At the DFT-r2SCAN level, Si9 Sn1 (I-4) (fixed GeSi9 cell) shows a frequency of the lowest Γ-point optical mode (negative values denote imaginary frequencies) of 130.1 cm^-1.
At the r²SCAN+U and HSE06 level, Cr2 O6 Sn1 Sr1 (R3) shows a maximum longitudinal piezoelectric coefficient e33* of 1.49 C m⁻², a maximum longitudinal piezoelectric coefficient d33* of 7.2 pC/N, a maximum shear piezoelectric coefficient d of 8.2 pC/N, a magnitude of the hydrostatic piezoelectric coefficient dh of 5.0 pC/N, a maximum longitudinal g coefficient of 54.7 mV m/N and a max. thickness-mode k² of 7.1 %.
At the DFT-r2SCAN level, Rb2PtF6 (P-3m1) (at 300 K) shows a frequency below which phonons contribute 50% of κL in 100 nm grains of 45 cm^-1 and a frequency below which phonons contribute 90% of κL in 100 nm grains of 200 cm^-1.
At the DFT-HSE06 level, Fe2 O6 Sc1 Sn1 (P1) shows a calculated VBM–CBM gap of 1.73 eV.